TiNi2O4 (Fd-3m)
functional: r2SCAN+U
net magnetic moment: 4.00 μB per formula unit

MAB phase AlMn2B2
functional: DFT-r2SCAN
net magnetic moment: 0.00 μB per formula unit

AgScGe (P-62m)
functional: DFT-r2SCAN
net magnetic moment: 0.00 μB per formula unit

Ga3AuPt2U3 (P-62m)
functional: DFT-r2SCAN
net magnetic moment: 7.66 μB per formula unit